Calculated properties

crystal	symmetry	functional	unit cell volume [Å³]	number of formula units Z
GaInPAs	Pmm2	SevenNet-l3i5+D3(BJ) (machine-learned potential)	96.37	1